First-principles data

rVV10 run on ordered Mg0.5Zn0.5Cu2 (F-43m, no. 216) finished: ΔH_f = -0.1 eV/atom